Cs$_2$O$_{12}$Ru$_3$U (R$\bar{3}$m) / r²SCAN / states at Fermi level with spin-orbit coupling: 0.22 per eV per atom